Calculated properties

UppASD on a fit to orders in HSE06 gives LiNi3AlO5 [C2/m] a Néel temperature that the spin dynamics takes of 349 K, a frequency of the highest magnons at 300 K of 18.5 THz and a width of the highest magnons' line at 300 K of 3.6 THz.
r²SCAN+rVV10 shifted to the HSE06 gap gives C2S7Cl6 [P-1] a refractive index at 589 nm (at 48° from c) of 1.91, a refractive index at 589 nm (at 25° from a) of 1.92 and a refractive index at 589 nm (at 37° from b) of 2.23.
r2SCAN predicts that ZrCoGe [Pnma] (uniaxially strained by +2% along [010], zero transverse strain) has a mean distance to the nearest neighbour of 2.515 Å, a shortest distance from Zr to its first shell of neighbours of 2.749 Å and a longest distance from Zr to its first shell of neighbours of 3.537 Å.
r2SCAN predicts that La2NiIrB2N2 [P-4m2] has a colour CIELAB (L*) of 70, a colour CIELAB (a*) of -6, a colour CIELAB (b*) of 5 and a colour CIELAB (C*) of 7.
r2SCAN gives Pd5PtZn4 [P4/mmm] a volume of 14.1 Å³/atom.
r²SCAN+rVV10 gives Rb3LiCl4 [R-3c] a magnetic moment of 0.00 μB/atom.
r2SCAN predicts that Ca2Y2Au3 [R-3m] has a lattice constant a of 5.062 Å, a lattice constant c of 24.81 Å, a density of 7.680 g/cm³, a mean distance to the nearest neighbour of 2.978 Å and a shortest distance between two atoms of 2.906 Å.
r²SCAN+rVV10 predicts that C4H2O4Pb [P21/c] has a formation energy of -0.78 eV/atom.
HSE06 predicts that Rb2FePu3O12 [C2/m] has a calculated least direct gap of 2.16 eV.
HSE06 + spin-orbit coupling gives holes in pyrargyrite (Ag3SbS3) [R3c] a highest power factor over relaxation time (300 K) of 3.1 ×10¹⁰ W/(m K² s), a highest power factor over relaxation time (600 K) of 8.4 ×10¹⁰ W/(m K² s) and a highest power factor over relaxation time (900 K) of 15 ×10¹⁰ W/(m K² s).
r²SCAN+U gives Mg2FeSbO6 [R3] (remark: without LO-TO splitting) a highest zone-center phonon of 711 cm-1.
r2SCAN gives Sc6Fe2Al [Immm] a volume of 20.4 Å³/atom.
HSE06 gives Li2Mg2InGaO6 [C2] a lowest optical phonon at the zone centre (negative if imaginary) of 163.9 cm⁻¹.
PET-OMat-S (machine-learned potential) predicts that CaLaAgSeTe2 [Cmcm] (on the lattice of SrLaAgSeTe2) has a lowest optical phonon at the zone centre (negative if imaginary) of 38.30 cm⁻¹.
r2SCAN gives PbZrO4 [I41/a] an electron Frohlich coupling of 2.05, an electron polaron binding of 89 meV, an electron polaron mass of 0.63 m_e, a hole Frohlich coupling of 6.60 and a mean longitudinal polar phonon of 42 meV.
r2SCAN gives LaRhZn [Pnma] a volume of 20.5 Å³/atom.